DFT results

K$_{2}$CaSnO$_{4}$ [C2/m] by G0W0@r2SCAN → computed difference between the direct and fundamental G0W0 band gaps without excitonic effects 0.00 eV
YCu [Pm$\bar{3}$m] by DFT (PBEsol) → resistivity ρ at 300 K 17 μΩ cm
WC-type HfS [P-6m2] by DFT (r2SCAN) → DOS near E$_{F}$ (about ±0.2 eV) 0.059 states/eV per atom
Cr$_{2}$F$_{5}$ [C2/m] by r2SCAN+U → calculated density 3.29 g cm⁻³, signed distance to the hull of all other phases (positive above) 51 meV per atom